{"formula": "PdPt4Sb", "sg": "#2", "xc": "r²SCAN", "electric field gradient Vzz at Pd [×10²¹ V/m²]": 4.43, "Pd-site field-gradient asymmetry parameter": 0.66, "absolute value of eQV_zz/h at the palladium nucleus [MHz]": 70.6, "highest Pd NQR frequency [MHz]": 19.8, "electric field gradient Vzz at Sb [×10²¹ V/m²]": -10.8, "Sb-site field-gradient asymmetry parameter": 0.48}
{"formula": "WPd2", "sg": "#71", "xc": "r²SCAN", "electric field gradient Vzz at W [×10²¹ V/m²]": -5.52, "W-site field-gradient asymmetry parameter": 0.61, "electric field gradient Vzz at Pd [×10²¹ V/m²]": -3.74, "Pd-site field-gradient asymmetry parameter": 0.35, "absolute value of eQV_zz/h at the palladium nucleus [MHz]": 59.7, "highest Pd NQR frequency [MHz]": 17.5}
{"formula": "RbNa2Sn2I7", "sg": "#44", "xc": "r2SCAN+rVV10", "electric field gradient Vzz at Rb [×10²¹ V/m²]": 0.35, "Rb-site field-gradient asymmetry parameter": 0.91, "absolute value of eQV_zz/h at the rubidium nucleus [MHz]": 1.12, "highest Rb NQR frequency [MHz]": 0.631, "electric field gradient Vzz at Na [×10²¹ V/m²]": 0.077, "Na-site field-gradient asymmetry parameter": 0.88}
{"formula": "ScNbFe4", "sg": "#216", "xc": "r²SCAN", "electric field gradient Vzz at Sc [×10²¹ V/m²]": 0.00, "electric field gradient Vzz at Nb [×10²¹ V/m²]": 0.00, "electric field gradient Vzz at Fe [×10²¹ V/m²]": -6.09, "Fe-site field-gradient asymmetry parameter": 0.00}
{"formula": "ZrMoO5", "sg": "#15", "xc": "r²SCAN", "electric field gradient Vzz at Zr [×10²¹ V/m²]": -26.5, "Zr-site field-gradient asymmetry parameter": 0.09, "absolute value of eQV_zz/h at the zirconium nucleus [MHz]": 113, "highest Zr NQR frequency [MHz]": 33.8, "electric field gradient Vzz at Mo [×10²¹ V/m²]": -3.54, "Mo-site field-gradient asymmetry parameter": 0.65}
{"formula": "Sc4ZrRu", "sg": "#123", "xc": "r²SCAN", "electric field gradient Vzz at Zr [×10²¹ V/m²]": 3.27, "Zr-site field-gradient asymmetry parameter": 0.00, "absolute value of eQV_zz/h at the zirconium nucleus [MHz]": 13.9, "highest Zr NQR frequency [MHz]": 4.18, "electric field gradient Vzz at Ru [×10²¹ V/m²]": 5.08, "Ru-site field-gradient asymmetry parameter": 0.00}
{"formula": "La2AgCuO2S2", "sg": "#115", "xc": "r²SCAN", "electric field gradient Vzz at Cu [×10²¹ V/m²]": -0.013, "Cu-site field-gradient asymmetry parameter": 0.00, "absolute value of eQV_zz/h at the copper nucleus [MHz]": 0.070, "highest Cu NQR frequency [MHz]": 0.035, "electric field gradient Vzz at S [×10²¹ V/m²]": 1.38, "S-site field-gradient asymmetry parameter": 0.58}
{"formula": "Y6AgIn", "sg": "#139", "xc": "r²SCAN", "electric field gradient Vzz at Ag [×10²¹ V/m²]": -5.32, "Ag-site field-gradient asymmetry parameter": 0.00, "electric field gradient Vzz at In [×10²¹ V/m²]": -0.45, "In-site field-gradient asymmetry parameter": 0.00, "absolute value of eQV_zz/h at the indium nucleus [MHz]": 8.38, "highest In NQR frequency [MHz]": 1.40}
{"formula": "La2Cr2Ge2N", "sg": "#12", "xc": "r²SCAN", "electric field gradient Vzz at La [×10²¹ V/m²]": -4.93, "La-site field-gradient asymmetry parameter": 0.70, "absolute value of eQV_zz/h at the lanthanum nucleus [MHz]": 24.5, "highest La NQR frequency [MHz]": 4.99, "electric field gradient Vzz at Cr [×10²¹ V/m²]": -3.41, "Cr-site field-gradient asymmetry parameter": 0.52}
{"formula": "Ti4NbAl", "sg": "#63", "xc": "r²SCAN", "electric field gradient Vzz at Nb [×10²¹ V/m²]": 1.19, "Nb-site field-gradient asymmetry parameter": 0.32, "absolute value of eQV_zz/h at the niobium nucleus [MHz]": 9.18, "highest Nb NQR frequency [MHz]": 1.52, "electric field gradient Vzz at Al [×10²¹ V/m²]": -1.15, "Al-site field-gradient asymmetry parameter": 0.27}
{"formula": "Nb4SiSb2", "sg": "#140", "xc": "r²SCAN", "electric field gradient Vzz at Nb [×10²¹ V/m²]": 4.05, "Nb-site field-gradient asymmetry parameter": 0.80, "absolute value of eQV_zz/h at the niobium nucleus [MHz]": 31.3, "highest Nb NQR frequency [MHz]": 4.94, "electric field gradient Vzz at Si [×10²¹ V/m²]": 3.35, "Si-site field-gradient asymmetry parameter": 0.00}
{"formula": "TiV4Mo3", "sg": "#123", "xc": "r²SCAN", "electric field gradient Vzz at Ti [×10²¹ V/m²]": -0.02, "electric field gradient Vzz at V [×10²¹ V/m²]": -1.32, "V-site field-gradient asymmetry parameter": 0.89, "absolute value of eQV_zz/h at the vanadium nucleus [MHz]": 1.66, "highest V NQR frequency [MHz]": 0.325}
{"formula": "eta-Mo6Co6C", "xc": "r²SCAN", "electric field gradient Vzz at Mo [×10²¹ V/m²]": 5.71, "Mo-site field-gradient asymmetry parameter": 0.21, "absolute value of eQV_zz/h at the molybdenum nucleus [MHz]": 3.04, "highest Mo NQR frequency [MHz]": 0.904, "electric field gradient Vzz at C [×10²¹ V/m²]": 0.00}
{"formula": "AgInBi2", "sg": "#123", "xc": "r2SCAN+rVV10", "electric field gradient Vzz at Ag [×10²¹ V/m²]": -1.25, "Ag-site field-gradient asymmetry parameter": 0.00, "electric field gradient Vzz at In [×10²¹ V/m²]": 0.47, "In-site field-gradient asymmetry parameter": 0.00, "absolute value of eQV_zz/h at the indium nucleus [MHz]": 8.81, "highest In NQR frequency [MHz]": 1.47}
{"formula": "La2MgO4", "sg": "#139", "xc": "r²SCAN", "electric field gradient Vzz at La [×10²¹ V/m²]": -17.3, "La-site field-gradient asymmetry parameter": 0.00, "absolute value of eQV_zz/h at the lanthanum nucleus [MHz]": 86.2, "highest La NQR frequency [MHz]": 18.5, "electric field gradient Vzz at Mg [×10²¹ V/m²]": 3.54, "Mg-site field-gradient asymmetry parameter": 0.00}
{"formula": "NbCoNiRh", "sg": "#47", "xc": "r²SCAN", "electric field gradient Vzz at Rh [×10²¹ V/m²]": -5.15, "Rh-site field-gradient asymmetry parameter": 0.50}